Calculated properties

r²SCAN+rVV10 predicts that AlLa3O (Pm-3m) has an electrons per atom (filled shells, La 5d) of 2.0, a band centre from the Fermi level (filled shells, La 5d) of -1.80 eV, an electrons per atom (filled shells, La 4f) of 0.2, a band centre from the Fermi level (filled shells, La 4f) of -2.31 eV, an electrons per atom (filled shells, Al 3p) of 2.1 and a band centre from the Fermi level (filled shells, Al 3p) of -1.39 eV.